We ran HSE06 on BaSrCdMoO6 [F-43m] and found that its volume is 14.1 Å³/atom.

We ran r2SCAN on YHfRh [Pnma] and found that its field gradient Vzz (Y) is -2.59 ×10²¹ V/m², its field gradient's asymmetry (Y) is 0.06, its field gradient Vzz (Hf) is 10.0 ×10²¹ V/m², its field gradient's asymmetry (Hf) is 0.17, its quadrupole coupling size (Hf) is 817 MHz and its highest NQR line (Hf) is 175 MHz.